Simulation summary

| Formula | Symmetry | Theory | Result |
|---|---|---|---|
| orthorhombic Cs2MgPo2 | #72 | r2SCAN+rVV10 | 5p-projected electron count per Cs site in the occupied bands 6.0; VBM-referenced center of mass of the occupied Cs 5p partial DOS -8.66 eV; 6p-projected electron count per Po site in the occupied bands 5.3; VBM-referenced center of mass of the occupied Po 6p partial DOS -1.00 eV |
| triclinic AuF6HK2 | #2 | r²SCAN | 2p-projected electron count per F site in the occupied bands 5.6; VBM-referenced center of mass of the occupied F 2p partial DOS -2.07 eV |
| Ba5In4Sb6 | Pmmn | r2SCAN+rVV10 | 5p-projected electron count per Ba site in the occupied bands 6.0; VBM-referenced center of mass of the occupied Ba 5p partial DOS -13.82 eV; 5s-projected electron count per In site in the occupied bands 1.2; VBM-referenced center of mass of the occupied In 5s partial DOS -5.87 eV; 5p-projected electron count per In site in the occupied bands 2.1; 5s-projected electron count per Sb site in the occupied bands 1.7 |
| CsPbScTe3 | P21/m | r2SCAN+rVV10 | 5p-projected electron count per Cs site in the occupied bands 6.0; VBM-referenced center of mass of the occupied Cs 5p partial DOS -9.17 eV; 6s-projected electron count per Pb site in the occupied bands 1.8; VBM-referenced center of mass of the occupied Pb 6s partial DOS -8.31 eV; 6p-projected electron count per Pb site in the occupied bands 2.1; 3d-projected electron count per Sc site in the occupied bands 1.6 |
| TiMnIrGa | I-4m2 | r²SCAN | 3d-projected electron count per Ti site in the occupied bands 2.9; VBM-referenced center of mass of the occupied Ti 3d partial DOS -2.41 eV; 3d-projected electron count per Mn site in the occupied bands 5.6; VBM-referenced center of mass of the occupied Mn 3d partial DOS -3.08 eV; 5d-projected electron count per Ir site in the occupied bands 8.0; VBM-referenced center of mass of the occupied Ir 5d partial DOS -3.44 eV |
| rhombohedral CuO2Sc | - | r²SCAN | 3d-projected electron count per Cu site in the occupied bands 9.6; VBM-referenced center of mass of the occupied Cu 3d partial DOS -1.26 eV; 3d-projected electron count per Sc site in the occupied bands 1.2; VBM-referenced center of mass of the occupied Sc 3d partial DOS -4.35 eV; 2p-projected electron count per O site in the occupied bands 5.1; VBM-referenced center of mass of the occupied O 2p partial DOS -4.22 eV |
| Gd5O4(TeO3)2I3 | C2/m | r²SCAN | 5p-projected electron count per Te site in the occupied bands 2.0; VBM-referenced center of mass of the occupied Te 5p partial DOS -5.08 eV; 5p-projected electron count per I site in the occupied bands 5.4; VBM-referenced center of mass of the occupied I 5p partial DOS -1.30 eV; 2p-projected electron count per O site in the occupied bands 4.9; VBM-referenced center of mass of the occupied O 2p partial DOS -3.01 eV |
| tetragonal CoTi6Zn | #139 | r²SCAN | 3d-projected electron count per Ti site in the occupied bands 3.0; mean energy of the filled titanium 3d states measured from the Fermi level -1.27 eV; 3d-projected electron count per Co site in the occupied bands 7.8; mean energy of the filled cobalt 3d states measured from the Fermi level -2.39 eV; 3d-projected electron count per Zn site in the occupied bands 9.9; mean energy of the filled zinc 3d states measured from the Fermi level -7.43 eV |
| tetragonal Cu4GeLaP2 | #129 | r²SCAN | 4s-projected electron count per Ge site in the occupied bands 1.5; mean energy of the filled germanium 4s states measured from the Fermi level -9.45 eV; 4p-projected electron count per Ge site in the occupied bands 3.6; mean energy of the filled germanium 4p states measured from the Fermi level -3.56 eV; 3p-projected electron count per P site in the occupied bands 3.7; mean energy of the filled phosphorus 3p states measured from the Fermi level -4.66 eV |
| La2RhZn7 | P-4m2 | r²SCAN | 5d-projected electron count per La site in the occupied bands 2.7; mean energy of the filled lanthanum 5d states measured from the Fermi level -2.04 eV; 4f-projected electron count per La site in the occupied bands 0.2; mean energy of the filled lanthanum 4f states measured from the Fermi level -1.45 eV; 4d-projected electron count per Rh site in the occupied bands 8.7; mean energy of the filled rhodium 4d states measured from the Fermi level -2.11 eV |
| TiPtGa | Cm | r²SCAN | 3d-projected electron count per Ti site in the occupied bands 2.8; VBM-referenced center of mass of the occupied Ti 3d partial DOS -2.24 eV; 5d-projected electron count per Pt site in the occupied bands 8.8; VBM-referenced center of mass of the occupied Pt 5d partial DOS -4.39 eV; 4s-projected electron count per Ga site in the occupied bands 1.3; VBM-referenced center of mass of the occupied Ga 4s partial DOS -6.86 eV |
| monoclinic BaBiLuO6Sr | #7 | r²SCAN | 5p-projected electron count per Ba site in the occupied bands 5.9; VBM-referenced center of mass of the occupied Ba 5p partial DOS -10.33 eV; 5d-projected electron count per Lu site in the occupied bands 1.3; VBM-referenced center of mass of the occupied Lu 5d partial DOS -2.30 eV; 4f-projected electron count per Lu site in the occupied bands 14; VBM-referenced center of mass of the occupied Lu 4f partial DOS -1.49 eV |
| orthorhombic Hf2OZr | #52 | r²SCAN | 5d-projected electron count per Hf site in the occupied bands 2.8; mean energy of the filled hafnium 5d states measured from the Fermi level -1.89 eV; 4d-projected electron count per Zr site in the occupied bands 2.9; mean energy of the filled zirconium 4d states measured from the Fermi level -1.76 eV; 2p-projected electron count per O site in the occupied bands 4.8; mean energy of the filled oxygen 2p states measured from the Fermi level -7.38 eV |
| triclinic F2MgMnO8P2V | #1 | r2SCAN+U | 2p-projected electron count per O site in the occupied bands 5.1; VBM-referenced center of mass of the occupied O 2p partial DOS -4.51 eV; 2p-projected electron count per F site in the occupied bands 5.6; VBM-referenced center of mass of the occupied F 2p partial DOS -5.47 eV |
| monoclinic SSe2SiY4 | #10 | r²SCAN | 4d-projected electron count per Y site in the occupied bands 2.1; 3p-projected electron count per Si site in the occupied bands 3.2; mean energy of the filled silicon 3p states measured from the Fermi level -2.12 eV; 4p-projected electron count per Se site in the occupied bands 4.7; mean energy of the filled selenium 4p states measured from the Fermi level -4.74 eV; 3p-projected electron count per S site in the occupied bands 4.7 |
| tetragonal AgLa2Zn2 | #127 | r²SCAN | 3d-projected electron count per Zn site in the occupied bands 9.9; mean energy of the filled zinc 3d states measured from the Fermi level -7.27 eV |